Crystal & Functional & Remark & Coefficient of linear expansion at room temperature averaged over the three principal axes [×10⁻⁶ K⁻¹] & Thermodynamic Grüneisen parameter γ$_{th}$ at room temperature & Heat capacity at room temperature under constant pressure [J/(mol K)] & Entropy at 298.15 K [J/(mol K)] \\
\hline
rock salt ScSb & DFT (PBEsol) & doubtful: differences from other cells or methods may come from unequal k-meshes, smearings or other settings & 11.61 & 1.548 & 48.48 & 70.24 \\